Computed values

Calculations on SnSr4O6 in R-3c with MS2 yield a unit cell volume (hexagonal axes, 66 atoms) of 1025 Å³. With PBE+D3, we obtain for Ag2NbS8P2 in Pnma a unit cell volume of 2138 Å³ and a number of formula units Z of 8. Calculations on ZnMgCl4 in I-4 with r2SCAN meta-GGA yield a unit cell volume of 327.5 Å³ and a number of formula units Z of 2. Calculations on InLaN2 in Pna2_1 with HSE06 hybrid DFT yield a unit cell volume (16 atoms) of 292.8 Å³. With PET-MAD-S 1.6 (machine-learned potential), we obtain for Sc2AuTl in P4/mmm a unit cell volume of 85.07 Å³ and a number of atoms in the cell of 4. With DFT (PBEsol), we obtain for Hf3Sr2O8 in C2/m a unit cell volume (Z = 2) of 388.3 Å³. Calculations on TlInO2 in Ima2 with MACE-MPA-0 (machine-learned potential) yield a unit cell volume (16 atoms) of 316.8 Å³. With r2SCAN meta-GGA, we obtain for AlGaNi2CoFeTi2 in Pmm2 a unit cell volume of 99.83 Å³ and a number of atoms in the cell of 8. With PET-OMAD-S (machine-learned potential), we obtain for Zn3Li2Te4 in P-43m a unit cell volume of 233.9 Å³, a number of formula units Z of 1 and a volume per atom of 25.98 Å³. Calculations on Mg2Cd3Se2Te3 in R3m with AM05 yield a unit cell volume (hexagonal axes, 30 atoms) of 959.3 Å³ and a volume per atom of 31.98 Å³. With PBE+D3, we obtain for SnVFe2 in Fm-3m a unit cell volume (16 atoms) of 210.2 Å³. Calculations on Hg2La3 in I4/mmm with r2SCAN+SOC yield a unit cell volume of 304.2 Å³ and a number of formula units Z of 2. Calculations on CuAu-ordered InCuS2 with DFT (PBEsol) yield a unit cell volume of 83.06 Å³ and a number of formula units Z of 1. Calculations on Ag4V2O7 in P-3m1 with PBE+U yield a unit cell volume of 227.9 Å³ and a number of formula units Z of 1. With PET-OMat-S (machine-learned potential), we obtain for Rh4Pt in I4/m a unit cell volume (10 atoms) of 143.4 Å³ and a volume per atom of 14.34 Å³. Calculations on B3 BeS with PET-OMATPES (a learned potential that was trained on r2SCAN), at its own relaxed structure and not DFT's yield a unit cell volume of 115.4 Å³, a number of formula units Z of 4 and a volume per atom of 14.43 Å³.